Calculated properties

Q: What does r2SCAN+rVV10 give for TiGeSb (P4/nmm, no. 129)?
A: The magnetic moment per atom is 0.00 μB/atom.

Q: What does r2SCAN give for TiNbMoB₂ (Pmc2₁, no. 26)?
A: The magnetic moment per atom is 0.00 μB/atom.

Task: estimate the PBEsol result for purple plague (AuAl₂) (Fm3̄m, no. 225) (remark: doubtful).
Answer: density of electronic states g(E) within roughly 0.4 eV on either side of the Fermi level 0.337 states/eV per atom

Task: estimate the r2SCAN result for ScCr₂B₄ (Immm, no. 71).
Answer: magnetic moment per atom 0.00 μB/atom

Q: What does MACE-MPA-0 (machine-learned potential) give for zinc-blende InP (F-43m) (+1.5% biaxial strain in the (111) plane, other dimensions held)?
A: The strain energy Es is 5.936 meV/atom and the avg. in-plane stress (+ = tension) is 2.297 GPa.

Task: estimate the MACE-MPA-0 (machine-learned potential) result for TiTaNbC₃ (I4mm, no. 107).
Answer: V/N 10.9 Å³ per atom

Task: estimate the HSE06 result for BaMg₂Sb₂ (P3̄m1, no. 164).
Answer: theoretical minimum direct energy gap 2.15 eV

Task: estimate the r2SCAN result for UNiSi₂ (Cmcm, no. 63).
Answer: V/N 16.4 Å³ per atom

Task: estimate the r2SCAN result for ZnFeCrO4 (Imma).
Answer: magnetic moment per atom 0.29 μB/atom

Task: estimate the PBEsol result for Rb₂NbO₃F (Cm, no. 8).
Answer: theoretical band-gap energy 1.75 eV

Task: estimate the PBEsol result for NbN (P6̄2m, no. 189).
Answer: bulk resistivity at room temperature 15.8 μΩ cm
Experimentally, NbN (phase not stated) has a resistivity of 60 μΩ cm (300 K, prepared by powder nitridation).

Q: What does LDA give for SrRh₂P₂ (I4/mmm, no. 139)?
A: The density of electronic states g(E) within roughly 0.2 eV on either side of the Fermi level is 0.573 states/eV per atom.